Computed values

Formula; Space group; Theory; Remark; Result
orthorhombic BaI2; -; MS2; -; "unit-cell volume (12 atoms) 513.0 Å³; volume per atom 42.75 Å³"
BiGaZn3Ni3; Amm2; GGA-PBEsol; -; "unit-cell volume 231.6 Å³; number of atoms in the cell 16"
FeCdBaH6; F-43m; SevenNet-0 (machine-learned potential); -; "unit-cell volume 397.2 Å³; number of formula units Z 4"
SnH4; I-43m; r²SCAN+D3(BJ); doubtful: two programs disagree under rev-vdW-DF2; unit-cell volume (10 atoms) 160.6 Å³
TeSO6; R-3; LDA; -; "unit-cell volume (hexagonal axes) 222.5 Å³; number of formula units Z 3; volume per atom 9.271 Å³"
CuHg2AlTe4; Cm; r²SCAN; -; "unit-cell volume 499.2 Å³; number of atoms in the cell 16"
Bi2InAu3; I4/mmm; GGA-PBEsol; -; unit-cell volume (Z = 2) 289.3 Å³
AlSi2O5F; P1; r²SCAN; -; "unit-cell volume 216.2 Å³; number of atoms in the cell 18"
Zn2CdMgBa2Se6; C2/m; LDA; -; unit-cell volume (24 atoms) 579.3 Å³
Sr4CaAg2; P21/m; r²SCAN; -; "unit-cell volume 552.9 Å³; number of formula units Z 2"
Hg4MgSe4Te; Imm2; PET-OMat-S (machine-learned potential); -; "unit-cell volume 626.8 Å³; number of formula units Z 2"
Sn2In4Ag2AuCu3; Fmm2; GGA-PBEsol; -; "unit-cell volume 977.6 Å³; number of formula units Z 4"
GaAlZn2Ag2Se6; P1; r²SCAN+D4; -; "unit-cell volume 285.5 Å³; number of formula units Z 1"
SbAl5PAs5; Cm; r²SCAN+D4; -; unit-cell volume (24 atoms) 559.6 Å³
Sc2LiF7; I-4m2; r²SCAN; -; "unit-cell volume (Z = 2) 285.4 Å³; volume per atom 14.27 Å³"
Pd2RbTe3; R-3m; r²SCAN; -; "unit-cell volume (hexagonal axes) 1144 Å³; number of atoms in the cell 36"
Ga3N2Sb; I-4m2; PET-OMat-S (machine-learned potential); -; "unit-cell volume 201.5 Å³; number of formula units Z 2"
Cu3As; Cmcm; r²SCAN; -; "unit-cell volume 229.0 Å³; number of atoms in the cell 16"
Sn2Sr3O7; Cmcm; r²SCAN; -; "unit-cell volume (Z = 4) 681.6 Å³; volume per atom 14.20 Å³"
CuRbSe; Pnma; r²SCAN+rVV10; -; "unit-cell volume 343.9 Å³; number of formula units Z 4"
Ga3NP2; P3m1; r²SCAN; -; "unit-cell volume (6 atoms) 103.3 Å³; volume per atom 17.21 Å³"
LaMn4Se8; R-3m; r²SCAN+rVV10; -; "unit-cell volume (hexagonal axes, 39 atoms) 990.2 Å³; volume per atom 25.39 Å³"
NiIr3La2As4; P-4m2; MACE-MPA-0 (machine-learned potential); -; unit-cell volume (10 atoms) 188.5 Å³
NiPtSi4; R-3m; GGA-PBEsol; -; unit-cell volume (hexagonal axes, 18 atoms) 262.4 Å³